First-principles data

BaY3(BO3)4 (#155) / DFT-HSE06 / calculated bandgap energy 0.00 eV
TaP4S5Cl5 (#2) / r2SCAN+rVV10 / bulk modulus B 13 GPa
Mg4Ir2GeSi (P-6m2) / DFT-r2SCAN / ħω_p,a 6.2 eV / ωp (E ∥ c) 1.0 eV
Y4RuPt (#15) / DFT-r2SCAN / ρ_calc 7.04 g/cm3
BaMg2AuGe (#107) / DFT-r2SCAN / density of states at the Fermi level 0.39 per eV per atom
Cu2MnTi3S8 (#166) / DFT-r2SCAN / Drude plasma frequency 1.83 eV / root-mean-square Fermi velocity 2.85 ×10⁵ m/s / product of resistivity and mean free path 43.7 ×10⁻¹⁶ Ω m² / minimum unscreened plasma frequency 1.73 eV / largest principal value of ωp 2.01 eV / product of bulk resistivity and mean free path (ρ0λ) along the optimal axis 37.7 ×10⁻¹⁶ Ω m²
TiTa3N4 (Pm-3m) / DFT-r2SCAN / energy width ΔE of the transparent range above the lowest plasmon resonance 0.00 eV / bandwidth of hyperbolic dispersion 0.00 eV / CIELAB chroma 3 / L* colour parameter 96 / CIELAB red–green component -1 / b* value 3
GeP (R3m), at 600 K / r2SCAN+rVV10 / median free path of the heat carriers 73 nm / median heat-carrier speed 2.9 km s⁻¹ / median τ of heat-carrying phonons 23 ps
Se2S (#5) / r2SCAN+rVV10 / ΔEf 0.04 eV atom⁻¹
NaSrHgBi (F-43m), temperature: 300, bands: hse06, carriers: holes, doping: 19 / strained cells' levels (r2SCAN, without spin-orbit coupling) / DP constant for holes 1.1 eV
Na2MgSn2S6 (#12) / DFT-r2SCAN / number of 5s electrons per tin atom in filled states 1.1 / centroid of the occupied Sn 5s PDOS (E_VBM = 0) -7.43 eV / number of 5p electrons per tin atom in filled states 2.0 / number of 3p electrons per sulfur atom in filled states 4.9 / centroid of the occupied S 3p PDOS (E_VBM = 0) -1.63 eV
Ba2Ta5O9 (#123) / r2SCAN-L / average DOS within approximately ±0.4 eV of the Fermi level 0.150 states/eV per atom
Sc3Zr3FeTe2 (#189) / DFT-r2SCAN (remark: With all its spins parallel, the crystal lies 32 meV per spin above this order in r2SCAN, which is far more than in the model. So its spins don't follow the model, and none of these values can be relied on) / Curie–Weiss temperature 509 K
Chevrel-phase TmMo6S8 / DFT-r2SCAN / atomic volume 18.0 A^3/atom
SnSi2 (I41/amd), -0.75% biaxial strain in the (001) plane / DFT-PBEsol / lowest optical phonon frequency at Γ (imaginary shown as negative) 66.26 cm-1 / lattice thermal conductivity (κxx + κyy + κzz)/3 at 300 K 37.72 W/(m·K) / κ_lat ⊥ c at 300 K 42.62 W/(m·K) / κL along the c axis at 300 K 27.93 W/(m·K) / mean phonon thermal conductivity κph at 300 K, excluding phonon-isotope scattering 42.16 W/(m·K)
Ca5InGa4 (P4/mmm) / DFT-r2SCAN / imaginary part of the dielectric constant due to interband transitions at 0.5 eV 12 / imaginary part of the dielectric constant due to interband transitions at 0.75 eV 12 / imaginary part of the dielectric constant due to interband transitions at 1 eV 13 / imaginary part of the dielectric constant due to interband transitions at 1.25 eV 17 / imaginary part of the dielectric constant due to interband transitions at 1.5 eV 20 / imaginary part of the dielectric constant due to interband transitions at 2 eV 11
UNTe (#129) / DFT-r2SCAN (remark: metallic, and in good metals electrons carry most of the heat) / K/μ 1.44 / longitudinal wave velocity 2.85 km s⁻¹ / transverse acoustic velocity 1.71 km s⁻¹ / average speed of sound 1.89 km s⁻¹ / θ_Debye 201 K / minimum lattice thermal conductivity κ_min 0.45 W/(m·K)
Sc2AlF9 (#164), (01-11) facet, top layer half a layer of F, then F and Sc2AlF6, from the bulk band edges / DFT-HSE06 / surface electron affinity χ 3.20 eV
Zr4P2Se3S (#6), -2.25% [100] uniaxial strain, lateral dimensions fixed / rVV10 / lowest optical phonon frequency at Γ (imaginary shown as negative) 87.16 cm-1
Sc2B2Se (#166) / DFT-r2SCAN / bulk modulus B 139 GPa
PtCu2In (#119) / SevenNet-0 (machine-learned potential) / ΔEf -0.20 eV atom⁻¹
ZnGa4P4S (#160), temperature: 300, grain: 20 / Boltzmann equation in PET-MAD, on a structure that the potential relaxed and DFT didn't / average phonon thermal conductivity at 300 K from Boltzmann transport with an ML potential 32.90 W/(m·K) / lattice thermal conductivity along the most conductive direction at 300 K from the Boltzmann transport equation with a machine-learned potential 34.30 W/(m·K) / lattice thermal conductivity along the least conductive direction at 300 K (BTE, machine-learned potential) 30.11 W/(m·K) / κL anisotropy (max/min) at 300 K from the phonon BTE with an ML potential 1.14 / isotropic average of κl at 300 K in the absence of isotopic disorder (MLFF-based Boltzmann transport calculation) 34.45 W/(m·K) / average phonon linewidth as a percentage of frequency at 300 K from a BTE calculation with a machine learning potential (MLP) 0.82 %
LaMnSbO6 (#149) / r2SCAN+U / shear elastic modulus 61 GPa / modulus of elasticity 161 GPa
CuAu-I InAlAs2 / r2SCAN+rVV10 / square root of the c-axis mean-square displacement (MSD) of In at 298 K 0.103 Å / rms thermal displacement of In atoms normal to the c axis at 298 K 0.103 Å / square root of the c-axis mean-square displacement (MSD) of Al at 298 K 0.097 Å / rms thermal displacement of Al atoms normal to the c axis at 298 K 0.098 Å / square root of the c-axis mean-square displacement (MSD) of As at 298 K 0.094 Å / rms thermal displacement of As atoms normal to the c axis at 298 K 0.094 Å
Sr4Y2Fe6O15 (#42) / r2SCAN+U / ΔEf -2.50 eV atom⁻¹
Eu2BrClF2 (#99), at 300 kelvin / DFT-r2SCAN / median group velocity of heat-carrying phonons along the direction of lowest thermal conductivity 1.2 km s⁻¹ / median τ of heat-carrying phonons along the direction of lowest κ 9.2 ps
BaLa2IrO6(O2) (#10), at 600 kelvin / DFT-r2SCAN / a-axis lattice thermal conductivity 1.7 W/(m·K) / LTC along the b-axis 2.1 W/(m·K) / c-axis lattice thermal conductivity 1.4 W/(m·K)
Mg2Zn3S3Te2 (#160) / DFT-r2SCAN / average electron effective mass 0.23 mₑ
InGaZnO4 (P2/m), F on O's site next to Li on Zn's site, an ordered alloy / DFT-HSE06 / pairing energy for Fermi level at the valence band maximum (positive means attraction) 0.10 eV / pairing energy for Fermi level in the middle of the gap (positive means attraction) 0.67 eV / pairing energy for Fermi level at the conduction band minimum (positive means attraction) 0.67 eV / pairing energy for neutral defects (positive means attraction) 3.05 eV
CsEuTe2 (#194), ε_[0001] = -1.2%, uniaxial / DFT-r2SCAN / net magnetization 1.50 μ_B/atom
LaBi2O4Te (#123) / DFT-r2SCAN / PDOS(EF) of lanthanum 5d orbitals per eV per atom of La 0.004 / PDOS(EF) of lanthanum 4f orbitals per eV per atom of La 0.002 / PDOS(EF) of bismuth 6s orbitals per eV per atom of Bi 0.012 / PDOS(EF) of bismuth 6p orbitals per eV per atom of Bi 0.024 / PDOS(EF) of oxygen 2p orbitals per eV per atom of O 0.017 / PDOS(EF) of tellurium 5s orbitals per eV per atom of Te 0.009
GdPuBr6 (#5) / r2SCAN+rVV10 / net magnetization 0.081 T